{"compound": "ScTiO3", "space_group": "R-3", "method": "r2SCAN+U", "gain of a spin spiral over the lowest collinear order [meV per magnetic atom]": 0.0, "share of a twist's cost that competing couplings take away [%]": 40, "angle from collinear of the spiral's nearest spins that turn [°]": 0.00, "twist of the spin spiral [° per nm]": 0}